Calculated properties

- Hf5AgSn3 (P63/mcm): r²SCAN average volume per atom 21 Å3/atom
- hexagonal SrAg$_{5}$ (0001) on cubic ZnGa$_{2}$O$_{4}$ (111): r²SCAN+rVV10 shortest distance across the interface 2.31 Å, interface dipole 0.849 eV